Computed values

Q: What does r2SCAN shifted to the HSE06 gap give for Ba$_3$AgNb$_2$O$_9$ in C2/m?
A: The refractive index at 589 nm in a direction 34° from the a axis is 2.17, the refractive index n for 589 nm light polarised at 48° to the c axis is 2.54 and the index of refraction at 32° to the b-axis for a wavelength of 589 nm is 3.00.

Q: What does r2SCAN shifted to the HSE06 gap give for ThOTe (thorium oxytelluride) in P4/nmm?
A: The RI at 589 nm (polarization ⊥ c) is 3.51 and the refractive index along the c axis at 589 nm is 2.85.

Task: estimate the r2SCAN+rVV10 shifted to the HSE06 gap result for PmH$_2$Br in P$\bar{3}$m1.
Answer: RI at 589 nm (polarization ⊥ c) 2.50 and refractive index along the c axis at 589 nm 2.23

Task: estimate the r2SCAN shifted to the HSE06 gap result for AuTaF6 in R-3.
Answer: RI at 589 nm (polarization ⊥ c) 1.61 and refractive index along the c axis at 589 nm 1.66

Q: What does r2SCAN shifted to the HSE06 gap give for Na2Cr2O7·2H2O in P21?
A: The index of refraction at 589 nm almost perpendicular to the ab-plane is 1.85, the refractive index at 589 nm in a direction 3° from the a axis is 1.89 and the b-axis refractive index at 589 nm is 1.94.
In experiments on it, the refractive index is 1.6994 (single listed value).

Q: What does r2SCAN+U shifted to the HSE06 gap give for SrLaNiRuO$_6$ in Pc?
A: The refractive index n for 589 nm light polarised at 14° to the c axis is 2.53, the refractive index at 589 nm in a direction 21° from the a axis is 2.54 and the b-axis refractive index at 589 nm is 2.57.

Task: estimate the r2SCAN shifted to the HSE06 gap with spin–orbit coupling result for Ag$_3$PoF$_7$ in Cm.
Answer: refractive index at 589 nm in a direction 18° from the a axis 1.84, b-axis refractive index at 589 nm 1.84 and refractive index n for 589 nm light polarised at 11° to the c axis 1.87

Q: What does r2SCAN+rVV10 shifted to the HSE06 gap give for AcBiOSe2 in P4/nmm?
A: The RI at 589 nm (polarization ⊥ c) is 4.32 and the refractive index along the c axis at 589 nm is 3.28.

Q: What does r2SCAN+U shifted to the HSE06 gap give for CoPd$_3$O$_6$ in Cmmm?
A: The a-axis refractive index at 589 nm is 3.96, the b-axis refractive index at 589 nm is 4.13 and the refractive index along the c axis at 589 nm is 3.96.

Task: estimate the r2SCAN+rVV10 shifted to the HSE06 gap result for Ca2PbHgCl8 in P2/m.
Answer: refractive index n for 589 nm light polarised at 40° to the c axis 1.87, refractive index at 589 nm in a direction 40° from the a axis 1.89 and b-axis refractive index at 589 nm 1.93

Q: What does r2SCAN+rVV10 shifted to the HSE06 gap give for Rb3Nd2TbS6 in C2/m?
A: The n(589 nm, E ⊥ ab) is 2.18, the b-axis refractive index at 589 nm is 2.31 and the a-axis refractive index at 589 nm is 2.31.

Task: estimate the r2SCAN+rVV10 shifted to the HSE06 gap result for CsPuGeTe3 in P21/m.
Answer: refractive index n for 589 nm light polarised at 12° to the c axis 2.75, b-axis refractive index at 589 nm 3.16 and refractive index at 589 nm in a direction 35° from the a axis 3.10

Task: estimate the r2SCAN shifted to the HSE06 gap result for Y$_2$SiO$_5$ (YSO) in Pnma.
Answer: a-axis refractive index at 589 nm 1.85, b-axis refractive index at 589 nm 1.86 and refractive index along the c axis at 589 nm 1.85
When Y2SiO5 (monoclinic C, C2/c) is measured, the refractive index is 1.8 (single crystal).

Q: What does r2SCAN shifted to the HSE06 gap give for MgV$_2$Se$_4$ in C2/m?
A: The refractive index at 589 nm in a direction 38° from the a axis is 2.75, the b-axis refractive index at 589 nm is 3.57 and the refractive index n for 589 nm light polarised at 14° to the c axis is 4.13.

Task: estimate the r2SCAN shifted to the HSE06 gap result for rhombohedral BaH6Pt in R-3m.
Answer: RI at 589 nm (polarization ⊥ c) 2.12 and refractive index along the c axis at 589 nm 2.13

Q: What does r2SCAN+U+rVV10 shifted to the HSE06 gap give for V$_3$TeI$_4$Br$_3$ in P1?
A: The refractive index at 589 nm in a direction 52° from the a axis is 2.21, the index of refraction at 49° to the b-axis for a wavelength of 589 nm is 2.70 and the refractive index n for 589 nm light polarised at 38° to the c axis is 3.15.

Task: estimate the r2SCAN+rVV10 shifted to the HSE06 gap result for RbAlP$_2$Se$_7$ in C2.
Answer: n(589 nm, E ⊥ ab) 2.50, b-axis refractive index at 589 nm 2.72 and a-axis refractive index at 589 nm 2.86

Q: What does r2SCAN+rVV10 shifted to the HSE06 gap give for C$_{19}$H$_{13}$NO in P$\bar{1}$?
A: The refractive index n for 589 nm light polarised at 47° to the c axis is 1.69, the index of refraction at 37° to the b-axis for a wavelength of 589 nm is 2.15 and the refractive index at 589 nm in a direction 47° from the a axis is 2.20.

Q: What does r2SCAN shifted to the HSE06 gap give for arsenopyrite-type FeAsSe?
A: The b-axis refractive index at 589 nm is 4.70, the refractive index n for 589 nm light polarised at 11° to the c axis is 4.82 and the refractive index at 589 nm in a direction 12° from the a axis is 5.21.

Task: estimate the r2SCAN+rVV10 shifted to the HSE06 gap result for LiAgSn$_2$Cl$_6$ in R3.
Answer: RI at 589 nm (polarization ⊥ c) 2.07 and refractive index along the c axis at 589 nm 2.02

Q: What does r2SCAN+rVV10 shifted to the HSE06 gap give for Bi$_3$SeBr$_7$ in P3m1?
A: The RI at 589 nm (polarization ⊥ c) is 2.67 and the refractive index along the c axis at 589 nm is 2.55.

Q: What does r2SCAN shifted to the HSE06 gap give for BaSr$_3$Ca$_2$Mo$_2$O$_{12}$ in R3m?
A: The RI at 589 nm (polarization ⊥ c) is 2.19 and the refractive index along the c axis at 589 nm is 2.18.

Q: What does r2SCAN+U shifted to the HSE06 gap give for Ca$_2$MnAl$_2$Si$_4$BO$_{16}$ in P$\bar{1}$?
A: The index of refraction at 589 nm almost perpendicular to the ab-plane is 1.66, the refractive index at 589 nm in a direction 20° from the a axis is 1.71 and the index of refraction at 28° to the b-axis for a wavelength of 589 nm is 1.75.

Q: What does r2SCAN+rVV10 shifted to the HSE06 gap give for C$_3$H$_6$MnN$_4$O$_4$ in Pca2$_1$?
A: The a-axis refractive index at 589 nm is 1.72, the b-axis refractive index at 589 nm is 1.71 and the refractive index along the c axis at 589 nm is 1.56.